Task: estimate the r²SCAN result for ScGa (Cmmm).
Answer: abs. cross section per particle volume (small sphere in water, 400–700 nm) 13 μm²/μm³ and abs. cross section per particle volume (small sphere in water, 700–1350 nm) 6.7 μm²/μm³

Q: What does r²SCAN give for YTiN2 (R-3m)?
A: The density of states at the Fermi energy is 0.33 per eV per atom.

Task: estimate the r²SCAN result for GdZnAl (P63/mmc).
Answer: bare intraband plasma frequency ħω_p 4.55 eV, smallest eigenvalue of the unscreened plasma frequency tensor 3.67 eV, lowest plasmon excitation energy 13.86 eV, solar absorptance αs (opaque) 47 %, visible transmittance T_vis at a film thickness of 10 nm 31 % and width of the energy range where the principal components of Re ε differ in sign 0.00 eV

Task: estimate the optPBE-vdW result for Ca2Mg6Y (10-10) (P6/mmm) (7.9 Å thick film) (remark: doubtful: it includes the strain energy of another functional's geometry).
Answer: surface energy 0.72 J/m²

Task: estimate the r²SCAN+rVV10 result for C12H12CdI2N2 (C2/c).
Answer: minimum N–H interatomic distance 1.02 Å, minimum H–C interatomic distance 1.08 Å, smallest carbon–carbon separation d_min 1.39 Å, minimum N–Cd interatomic distance 2.34 Å and minimum Cd–I interatomic distance 2.87 Å

Q: What does r²SCAN give for NaTl2GdF6 (I4/m)?
A: The net spin moment is 0.70 Bohr magnetons per atom.

Task: estimate the r²SCAN+rVV10 result for MnSbSe4 (C2/m).
Answer: main component Vzz of the EFG tensor at Mn 1.01 ×10²¹ V/m², EFG asymmetry parameter η at the Mn site 0.98, abs(CQ) for Mn 8.10 MHz, highest nuclear quadrupole resonance frequency of manganese 2.15 MHz, main component Vzz of the EFG tensor at Sb 1.91 ×10²¹ V/m² and EFG asymmetry parameter η at the Sb site 0.03

Q: What does r²SCAN+rVV10 give for GeAs2Te4 (Pnma)?
A: The per-atom electron population of the occupied Ge(4s) states is 1.9, the germanium 4s band centre (filled states only, valence band top at zero) is -7.19 eV, the per-atom electron population of the occupied Ge(4p) states is 2.2, the germanium 4p band centre (filled states only, valence band top at zero) is -3.49 eV, the per-atom electron population of the occupied As(4s) states is 1.9 and the arsenic 4s band centre (filled states only, valence band top at zero) is -10.69 eV.

Task: estimate the vdW-DF3-opt1 result for Mg3Y6Cu2Ni (Cmmm).
Answer: density of states within about 0.4 eV of the Fermi energy 0.850 states/eV per atom and enthalpy of mixing ΔH_mix from the P4/mmm end members MgY2Cu and MgY2Ni -4.572 meV atom⁻¹

Q: What does r²SCAN give for PdScF6 (P-1)?
A: The average Bader volume of Pd is 12.1 Å3, the average Bader volume of Sc is 8.2 Å3 and the average Bader volume of F is 14.6 Å3.

Q: What does r²SCAN+rVV10 give for amorphous Si81N12O7 (at.%, 2.475 g/cc) (remark: a learned potential made the glass)?
A: The high-frequency dielectric constant ε∞ is 15.5 and the static dielectric constant κ is 18.2.

Q: What does r²SCAN with spin–orbit coupling give for negative charge carriers (e⁻) in CaAs (P-62m) (remark: The undoped crystal's own electrons and holes change the coefficient by 10 μV/K or more up to 10¹⁹ per cm³ at 300 K, up to 10²⁰ at 600 K and up to 10²⁰ at 900 K, and the second set's often at heavier doping and lower temperature too. Those values hang on the gap, and on giving electrons and holes the same relaxation time. r2SCAN can close a real gap. HSE06 gives these bands a gap of 0.27 eV)?
A: The largest ratio of power factor to scattering time at 300 K is 19 ×10¹⁰ W/(m K² s), the largest ratio of power factor to scattering time at 600 K is 58 ×10¹⁰ W/(m K² s) and the largest ratio of power factor to scattering time at 900 K is 100 ×10¹⁰ W/(m K² s).

Q: What does r²SCAN+rVV10 shifted to the HSE06 gap give for Cs2TlIrI6 (Fm-3m)?
A: The 589 nm absorption coefficient due to k-conserving transitions is 0.00 per μm and the ideal PCE at 0.5 μm absorber thickness (direct transitions only) is 16.1 %.

Task: estimate the r²SCAN shifted to the HSE06 gap with spin–orbit coupling result for Sr6Bi3As (P21/c).
Answer: zero-frequency electronic refractive index 3.12, high-frequency dielectric constant 9.70, refractive index at a wavelength of 589 nm 3.41, optical birefringence (λ → ∞) 0.096, Δn(589 nm) 0.351 and photon energy at which the direct absorption coefficient reaches 1 μm⁻¹ 0.57 eV

Task: estimate the r²SCAN+rVV10 result for AsTe3 (310) (Ia-3d).
Answer: surface energy 0.32 J/m²

Q: What does PBEsol give for Al4NP3 (Amm2) (at 4 GPa)?
A: The lowest zone-center optical phonon frequency (negative if imaginary) is 78.94 1/cm.

Q: What does PET-MAD-S 1.6 (machine-learned potential) give for Zr2Se3 (R-3) (remark: without LO-TO splitting)?
A: The highest-frequency Γ mode without LO–TO splitting is 250 1/cm.

Task: estimate the r²SCAN result for ZrTi2Cu2Zn2 (C2/m).
Answer: main component Vzz of the EFG tensor at Zn -3.34 ×10²¹ V/m², EFG asymmetry parameter η at the Zn site 0.22, abs(CQ) for Zn 9.87 MHz and highest nuclear quadrupole resonance frequency of zinc 2.93 MHz

Q: What does r²SCAN+rVV10 give for FrCmSe2 (R-3m)?
A: The abs(ms) on Cm (SOC) is 6.60 μ_B.

Q: What does r²SCAN+rVV10 give for CoInSn2Te (P4/mmm)?
A: The density of states at the Fermi energy is 0.12 per eV per atom.

Q: What does r²SCAN give for LaAg(SO4)2 (P-3m1)?
A: The C11 is 89.5 GPa, the C12 is 58.7 GPa, the C13 is 45.5 GPa, the C33 is 92.1 GPa, the C44 is 5.3 GPa and the C14 is -2.7 GPa.

Q: What does r²SCAN give for NiBiAs (Pmn21)?
A: The width of the energy range where the principal components of Re ε differ in sign is 0.00 eV and the mean interband ε″ (800–2500 nm) is 41.

Q: What does r²SCAN give for Hf4CoGa3 (Pmm2)?
A: The log-log slope of magnetic moment versus volume is 3.00 and the bulk modulus of elasticity is 131 GPa.

Task: estimate the r²SCAN with spin–orbit coupling result for BaCoAuP (P4/nmm).
Answer: orbital moment μL of Co for spins parallel to the a axis 0.011 μ_B

Task: estimate the r²SCAN result for Pd5InAs (P4/mmm).
Answer: formation energy -0.53 eV atom⁻¹

Q: What does r²SCAN+U give for Si/V site exchange in fresnoite-type Ba2VSi2O8 (charge: 0)?
A: The energy cost of swapping two nearby atoms is 2.07 eV.

Q: What does HSE06 give for the Sr_Hf–Zr_Hf complex in HfO2 (Pca21) (remark: the host may rearrange around Sr_Hf–Zr_Hf(+1))?
A: The (1+/0) charge transition level above the VBM is 0.68 eV and the (1+/0) charge transition level below the CBM is 5.40 eV.

Q: What does PET-OMAD-S (machine-learned potential) give for L12 TaRh3 (Pm-3m) (-3.6% uniaxial strain along [110], other dimensions held)?
A: The lowest zone-center optical phonon frequency (negative if imaginary) is 138.4 1/cm.

Task: estimate the r²SCAN result for NaGeNbO5 (P21/c).
Answer: max. polar LO freq. 939 1/cm

Task: estimate the r²SCAN with spin–orbit coupling result for NH3BH3 (Pmn21).
Answer: VB spin splitting 0.00 meV and conduction-band spin splitting 0.00 meV

Task: estimate the r²SCAN result for CaMnSb3 (Pbcm).
Answer: main component Vzz of the EFG tensor at Ca -0.58 ×10²¹ V/m², EFG asymmetry parameter η at the Ca site 0.94, abs(CQ) for Ca 0.570 MHz, highest nuclear quadrupole resonance frequency of calcium 0.111 MHz, main component Vzz of the EFG tensor at Mn 2.47 ×10²¹ V/m² and EFG asymmetry parameter η at the Mn site 0.59

Task: estimate the r²SCAN result for CuMg3O4 (210) (Pm-3m) (top layer half a plane of Mg2O2, then CuMgO2).
Answer: work function 3.46 eV